DFT results

CdBeS2 (Pna21) / r2SCAN / elastic constant (C44): 32.6 GPa / elastic constant (C55): 27.6 GPa / elastic constant (C66): 36.5 GPa
ZrNb2B4 (Immm) / r2SCAN / bulk modulus: 262 GPa
Sc-V-Fe compound ScV2Fe9 (R-3m) / r2SCAN / energy of formation: -0.02 eV per atom
Cr1 F2 Na5 O8 P2 (P-3) / r²SCAN+U / magnetisation: 0.16 T
Co3Ge (cobalt germanide) (Fm-3m) / r2SCAN / volume: 11.3 Å³ per atom
CrPdAs (P-62m) / r2SCAN / states at the Fermi level per eV per atom of its element (Cr 3d): 0.19 / states at the Fermi level per eV per atom of its element (Pd 4d): 0.069 / states at the Fermi level per eV per atom of its element (As 4s): 0.022 / states at the Fermi level per eV per atom of its element (As 4p): 0.081
Cu1 La1 O5 Sr1 Tl1 (P4mm) / r²SCAN+U / energy of formation: -2.19 eV per atom
Al2 B12 H12 (Fm-3) / r2SCAN / electron density of states mass: 2.6 m_e / effective density of conduction states at 300 K: 1e+20 per cm³ / distance to the next conduction band: 0.07 eV / hole mass: 0.83 m_e / hole density of states mass: 0.82 m_e / effective density of valence states at 300 K: 1.9e+19 per cm³
O3-NaCrO2 (R-3m) / r²SCAN+U / vibrational free energy (50 K): 69 meV/atom / vibrational free energy (100 K): 68 meV/atom / vibrational free energy (200 K): 63 meV/atom / vibrational free energy (298 K): 50 meV/atom / vibrational free energy (600 K): -25 meV/atom / vibrational free energy (1000 K): -180 meV/atom
FePdAs (P21/m) / r2SCAN / volume: 14.6 Å³ per atom
(0 0 1)-oriented chalcopyrite CdSnP2 surface / r²SCAN+rVV10 / surface energy: 0.85 J/m²
a-O0.6Ga0.4, platinum atom occupying a gallium site, site average / r2SCAN (remark: the same calculation in HSE06 failed its lab check; a learned potential made the glass) / transition level above valence band (+1/0): 1.43 eV / transition level above valence band (0/-1): 1.81 eV / transition level above valence band (-1/-2): 3.29 eV / transition level above valence band (-2/-3): 2.93 eV / transition level above valence band (+1/-1): 1.62 eV / transition level above valence band (-1/-3): 3.11 eV
Zr-Pd-Al compound Zr2Pd4Al3 (C2/m) / r2SCAN / interband ε2 (0.5 eV): 76 / interband ε2 (0.75 eV): 43 / interband ε2 (1 eV): 29 / interband ε2 (1.25 eV): 21 / interband ε2 (1.5 eV): 18 / interband ε2 (2 eV): 15
wurtzite ZnSe (P63mc), selenium-on-zinc antisite defect / DD-RSH-CAM / transition level above valence band (+2/+1): 0.44 eV / transition level below conduction band (+2/+1): 2.68 eV / transition level above valence band (+1/0): 0.84 eV / transition level below conduction band (+1/0): 2.27 eV / transition level above valence band (0/-1): 2.15 eV / transition level below conduction band (0/-1): 0.97 eV
monoclinic Y2O3, +2.25% [100] uniaxial strain, lateral dimensions fixed / SevenNet-0+D3(BJ) (machine-learned potential) / lowest optical phonon at the zone centre (negative if imaginary): 84.86 cm⁻¹
MgCdS2 (magnesium cadmium sulfide) (I-42d) / SOGGA / mean electron mass: 0.21 electron masses
Ga2 O9 Sb1 Sr3 (P-3m1) / r2SCAN / net moment: 0.00 μB per atom
BaCa2Ti2H14 (I4/mmm), neutral Ti vacancy, 38-atom cell, from the pure elements / PET-OMat-S (machine-learned potential) / defect formation energy: 4.76 eV
InSbS4 (P2/m) / r²SCAN+rVV10 / shear modulus: 21.3 GPa / Young's modulus: 53.1 GPa / Poisson ratio: 0.24 / density: 4.38 g/cm³ / hydrostatic bulk modulus: 24.9 GPa / universal anisotropy index: 4.6
Cu2 Hg1 S1 Se3 Si1 (Cm) / r2SCAN / elastic constant (C44): 35.3 GPa / elastic constant (C55): 35.9 GPa / elastic constant (C66): 17.3 GPa / elastic constant (C15): -0.4 GPa / elastic constant (C25): -0.5 GPa / elastic constant (C35): -1.6 GPa
MgCo2Mn2O8 (magnesium cobalt manganese oxide) (Imm2) / r²SCAN+U and HSE06 (remark: signs depend on the cell's orientation) / piezoelectric strain coefficient (d15): 2.7 pC/N / piezoelectric strain coefficient (d24): -3.4 pC/N / piezoelectric strain coefficient (d31): 1.7 pC/N / piezoelectric strain coefficient (d32): -1.2 pC/N / piezoelectric strain coefficient (d33): -0.3 pC/N
C12H8N4Nd2O14 (C2/c) / r²SCAN+rVV10 / mean electron mass: 14.00 electron masses
HgPdIr2O6 (mercury palladium iridium oxide) (Cmmm) / r2SCAN / unscreened plasma energy of free electrons: 2.23 eV / least unscreened plasma energy over polarisations: 1.67 eV / lowest plasmon: 1.53 eV / width of clear window above plasmon: 0.00 eV / sunlight absorbed by an opaque piece: 63 % / daylight through a 10 nm film: 39 %
LaTaN2 (R-3m) / r2SCAN / colour CIELAB (L*): 86 / colour CIELAB (a*): -5 / colour CIELAB (b*): 37 / colour CIELAB (C*): 37
alpha-CaSiN2, vacant silicon site, 8c position, (x, y, z) = (0.18, 0.23, 0.44) / HSE06 / transition level above valence band (+4/+3): 1.39 eV / transition level below conduction band (+4/+3): 3.36 eV
Ca-Ru-Zn compound Ca2RuZn2 (Immm) / r2SCAN / states at the Fermi level: 0.55 per eV per atom
Ti-V-Rh-In compound TiVRhIn (F-43m) / r2SCAN / mean spins with what they induce (V): 2.99 μB
MoP (P-6m2), +1% biaxial strain in the (11-20) plane / PBEsol+DMFT / largest lasting moment of a d shell in the paramagnet: 0.000 μB / largest instantaneous moment of a d shell: 1.719 μB / mass enhancement of the quasiparticles: 1.093
PbHg4F10 (lead mercury fluoride) (I4/m) / r2SCAN / nearest neighbours (Hg–F): 2.41 Å / nearest neighbours (Pb–F): 2.49 Å
Pd7AuTe2 (I4/mmm) / r2SCAN / colour CIELAB (L*): 82 / colour CIELAB (a*): -2 / colour CIELAB (b*): 5 / colour CIELAB (C*): 5
Al1 As1 O4 (I-4) / r2SCAN / calculated band gap: 5.37 eV
GaZr2MoN5 (gallium zirconium molybdenum nitride) (P3) / r2SCAN / net moment: 0.00 μB per atom